r2SCAN run on CoCuGeIr (F-43m, #216) finished: Ge 4s orbital occupancy per atom = 1.4, barycentre of the filled part of the Ge 4s band referenced to the Fermi energy = -10.39 eV, Ge 4p orbital occupancy per atom = 3.1, barycentre of the filled part of the Ge 4p band referenced to the Fermi energy = -5.20 eV
r2SCAN run on W4YZr (F-43m, #216) finished: Y 4d orbital occupancy per atom = 2.2, barycentre of the filled part of the Y 4d band referenced to the Fermi energy = -1.60 eV, Zr 4d orbital occupancy per atom = 2.9, barycentre of the filled part of the Zr 4d band referenced to the Fermi energy = -1.36 eV, W 5d orbital occupancy per atom = 5.0, barycentre of the filled part of the W 5d band referenced to the Fermi energy = -1.96 eV
r2SCAN run on Ba3Ga2Ni4 (C2/m, #12) finished: Ba 5p orbital occupancy per atom = 6.0, barycentre of the filled part of the Ba 5p band referenced to the Fermi energy = -13.91 eV, Ni 3d orbital occupancy per atom = 9.0, barycentre of the filled part of the Ni 3d band referenced to the Fermi energy = -1.59 eV, Ga 4s orbital occupancy per atom = 1.5, barycentre of the filled part of the Ga 4s band referenced to the Fermi energy = -6.67 eV
r²SCAN+rVV10 run on Hg4MnTe5 (I-4, #82) finished: Te 5p orbital occupancy per atom = 4.9, occupied Te 5p band centre relative to the VBM = -2.36 eV
r2SCAN run on As8Au3O10Sm10 (I4/m, #87) finished: As 4p orbital occupancy per atom = 3.6, barycentre of the filled part of the As 4p band referenced to the Fermi energy = -3.22 eV, O 2p orbital occupancy per atom = 4.8, barycentre of the filled part of the O 2p band referenced to the Fermi energy = -4.76 eV
r2SCAN run on Ga4NiPdSr2 (Amm2, #38) finished: Ga 4p orbital occupancy per atom = 2.4, barycentre of the filled part of the Ga 4p band referenced to the Fermi energy = -2.72 eV
r2SCAN run on HfIn3 (I4/mmm) finished: Hf 5d orbital occupancy per atom = 3.3, barycentre of the filled part of the Hf 5d band referenced to the Fermi energy = -1.86 eV, In 5s orbital occupancy per atom = 1.0, barycentre of the filled part of the In 5s band referenced to the Fermi energy = -5.68 eV, In 5p orbital occupancy per atom = 2.0, barycentre of the filled part of the In 5p band referenced to the Fermi energy = -3.51 eV
r2SCAN run on dicalcium magnesium disilicate (P21/c, #14) finished: Si 3p orbital occupancy per atom = 0.9, occupied Si 3p band centre relative to the VBM = -3.67 eV, O 2p orbital occupancy per atom = 5.3, occupied O 2p band centre relative to the VBM = -2.07 eV
r2SCAN run on CCaCo2Ge (Cmcm, #63) finished: C 2p orbital occupancy per atom = 3.3, barycentre of the filled part of the C 2p band referenced to the Fermi energy = -3.94 eV
r2SCAN run on Ca2AgGeSi2 (Fmmm) finished: Si 3p orbital occupancy per atom = 3.5, barycentre of the filled part of the Si 3p band referenced to the Fermi energy = -3.19 eV
r2SCAN run on Pt5Si3Zr2 (Cmc21, #36) finished: Zr 4d orbital occupancy per atom = 3.0, barycentre of the filled part of the Zr 4d band referenced to the Fermi energy = -3.02 eV, Pt 5d orbital occupancy per atom = 8.9, barycentre of the filled part of the Pt 5d band referenced to the Fermi energy = -4.28 eV, Si 3p orbital occupancy per atom = 3.0, barycentre of the filled part of the Si 3p band referenced to the Fermi energy = -4.61 eV
r²SCAN+rVV10 run on C12H11NO4 (P-1, #2) finished: C 2p orbital occupancy per atom = 2.6, occupied C 2p band centre relative to the VBM = -5.26 eV, H 1s orbital occupancy per atom = 0.7, occupied H 1s band centre relative to the VBM = -5.51 eV, O 2p orbital occupancy per atom = 4.4, occupied O 2p band centre relative to the VBM = -4.12 eV
r2SCAN run on AlSr5Zn2 (I4/mcm, #140) finished: Zn 3d orbital occupancy per atom = 10, barycentre of the filled part of the Zn 3d band referenced to the Fermi energy = -7.28 eV, Al 3p orbital occupancy per atom = 3.7, barycentre of the filled part of the Al 3p band referenced to the Fermi energy = -0.83 eV
r2SCAN run on BaOSeZn (P63mc, #186) finished: Se 4p orbital occupancy per atom = 5.3, occupied Se 4p band centre relative to the VBM = -1.63 eV
r²SCAN+rVV10 run on Cs4O5Pa (I4, #79) finished: Cs 5p orbital occupancy per atom = 5.9, barycentre of the filled part of the Cs 5p band referenced to the Fermi energy = -7.77 eV, Pa 6d orbital occupancy per atom = 1.8, barycentre of the filled part of the Pa 6d band referenced to the Fermi energy = -2.49 eV, Pa 5f orbital occupancy per atom = 1.6, barycentre of the filled part of the Pa 5f band referenced to the Fermi energy = -1.56 eV
r2SCAN run on B6O12SZn4 (I-43m, #217) finished: S 3p orbital occupancy per atom = 5.2, occupied S 3p band centre relative to the VBM = -1.81 eV
r2SCAN run on aluminium oxide (Pbca, #61) finished: Al 3p orbital occupancy per atom = 0.7, occupied Al 3p band centre relative to the VBM = -3.81 eV, O 2p orbital occupancy per atom = 5.2, occupied O 2p band centre relative to the VBM = -2.60 eV
r2SCAN run on AgAs3S5 (C2/m, #12) finished: Ag 4d orbital occupancy per atom = 9.8, occupied Ag 4d band centre relative to the VBM = -3.55 eV, As 4s orbital occupancy per atom = 1.9, occupied As 4s band centre relative to the VBM = -10.40 eV, As 4p orbital occupancy per atom = 2.6, S 3p orbital occupancy per atom = 4.5
r2SCAN run on Ni3Rh2 (I4/mmm, #139) finished: Ni 3d orbital occupancy per atom = 8.7, barycentre of the filled part of the Ni 3d band referenced to the Fermi energy = -2.31 eV, Rh 4d orbital occupancy per atom = 8.3, barycentre of the filled part of the Rh 4d band referenced to the Fermi energy = -3.10 eV
r2SCAN run on AgBrF3Rb2 (Amm2, #38) finished: F 2p orbital occupancy per atom = 5.7, occupied F 2p band centre relative to the VBM = -3.09 eV
r2SCAN run on Eu(CH3ON)2(HCO2)3 (C2, #5) finished: Eu 4f orbital occupancy per atom = 6.2, occupied Eu 4f band centre relative to the VBM = -0.84 eV, C 2p orbital occupancy per atom = 2.0, occupied C 2p band centre relative to the VBM = -5.69 eV, O 2p orbital occupancy per atom = 4.7, occupied O 2p band centre relative to the VBM = -2.82 eV
r2SCAN run on CuNbPdTi (P4mm, #99) finished: Cu 3d orbital occupancy per atom = 9.6, barycentre of the filled part of the Cu 3d band referenced to the Fermi energy = -3.48 eV
r2SCAN run on CaInLa2 (P4/mmm, #123) finished: La 5d orbital occupancy per atom = 2.4, barycentre of the filled part of the La 5d band referenced to the Fermi energy = -1.02 eV, La 4f orbital occupancy per atom = 0.1, barycentre of the filled part of the La 4f band referenced to the Fermi energy = -0.68 eV, In 5s orbital occupancy per atom = 1.3, barycentre of the filled part of the In 5s band referenced to the Fermi energy = -5.14 eV
r2SCAN run on As4Ni4Ti2Zr (Pm, #6) finished: As 4s orbital occupancy per atom = 1.6, barycentre of the filled part of the As 4s band referenced to the Fermi energy = -12.29 eV, As 4p orbital occupancy per atom = 3.9, barycentre of the filled part of the As 4p band referenced to the Fermi energy = -4.49 eV